Computed values

Crystal & Space group & Method & D(E_F) [per eV per atom] \\
\hline
SnAl3Ni12 & P4/mmm & r²SCAN & 0.56 \\